Calculated properties

At the MACE-MPA-0 (machine-learned potential) level, trigonal BiAlPAs [P3m1, trigonal] shows a cell volume V of 107.7 Å³ and a number of atoms in the cell of 4. According to PET-OMat-S (machine-learned potential), monoclinic Ti3VO8 [Cm, monoclinic] has a cell volume V of 292.3 Å³, a number of atoms in the cell of 24 and a volume per atom of 12.18 Å³. At the HSEsol level, orthorhombic PdPtCuAl [Fmmm, orthorhombic] shows a cell volume V of 427.6 Å³, a number of atoms in the cell of 32 and a volume per atom of 13.36 Å³. According to GGA-PBE, tetragonal HfZr2Al [P4/mmm, tetragonal] has a cell volume V of 83.28 Å³ and a number of atoms in the cell of 4.